Computed values

Mg3TiN3 (P63/mmc, no. 194) | DFT-r2SCAN | bulk modulus: 147 GPa
CuMnO3F (C2/m) | r2SCAN+U+rVV10 | bulk modulus: 183 GPa
MgSc3Pt2 (P4/mmm) | SevenNet-0 (machine-learned potential) (remark: doubtful: it relaxed to a cell whose proportions differ from the given one's by over 8%) | bulk modulus: 73 GPa
Y3PdIn2Al3 (P-62m) | DFT-r2SCAN | bulk modulus: 84 GPa